First-principles data

According to PET-MAD-S 1.6 (machine-learned potential), Al3BP3Sb (#38) has a lowest optical-branch frequency at the BZ center (negative for an imaginary mode) of 87.18 cm-1, a lattice thermal conductivity at 300 K, averaged over x, y and z of 54.59 W m-1 K-1 and an isotropic average of the lattice thermal conductivity tensor at 300 K in the absence of isotopic disorder of 55.92 W m-1 K-1.
At the r²SCAN level, TaVB3 (#63) shows a compression modulus of 304 GPa.
At the HSE level, Cs3NaIn2Br6 (#12) shows a calculated energy gap of 3.42 eV.
At the r2SCAN+U level, SrIn2CrF8 (#2) shows a ΔHf of -2.96 eV/atom.
At the HSE level, MgMoN2 (#194) shows a calculated smallest valence-to-conduction band gap at the same k-point of 2.413 eV.
According to r²SCAN, the (101) surface of ErZn2 (Imma) (ending in 2 Zn over Er) has a perpendicular relaxation of the outermost zinc atoms away from the slab's central plane of -0.03 angstrom.
At the r²SCAN level, ScB4 (#127) shows a per-axis rms displacement of Sc atoms from equilibrium at 0 K of 0.049 angstrom and a per-axis rms displacement of B atoms from equilibrium at 0 K of 0.054 angstrom.
According to LAK, PdSBr (C2/m) has a direction-averaged hole mass mh (harmonic mean) of 1.716 m_e.
At the HSE level, Sr2SiS4 (P21/m) shows a lowest optical-branch frequency at the BZ center (negative for an imaginary mode) of -41.93 cm-1.
At the HSE level, the (10-11) gamma-Ca3(PO4)2 surface (half a layer of Ca termination above Ca and O, from the bulk band edges) shows a surface ionization energy of 6.28 eV.
According to r²SCAN, Sr3Mg4Pd4 (#71) has a mean atomic volume of 23.6 Å3/atom.
According to r²SCAN, La6Ni6P17 (#217) has a Drude plasma energy of 1.6 eV, an RMS Fermi speed of 0.29 ×10⁶ m/s, a D(EF) including both spins of 0.22 per eV per atom, an electron-phonon coupling strength of 0.21, a λtr of 0.21 and a phonon energy ħω where cumulative λtr(ω) reaches λtr/2 of 16 meV.
At the HSEsol+SOC level, FrCdP (P4/nmm) shows a calculated energy gap of 0.64 eV.
At the r²SCAN level, La2SiO5 (#15) (temp. 300 K) shows a frequency ω at which the normalized cumulative κL of 100 nm grains reaches 50% of 44 cm-1 and a frequency ω at which the normalized cumulative κL of 100 nm grains reaches 90% of 319 cm-1.
At the GGA-PBEsol level, LuMo5 (#123) (ε = +1% along [100], all other strain components zero) (remark: without LO-TO splitting) shows a highest-frequency Γ mode without LO–TO splitting of 260 cm-1.
At the r2SCAN+rVV10 level, Tl2Te (P-3m1) shows a magnetic moment of 0.00 Bohr magnetons per atom.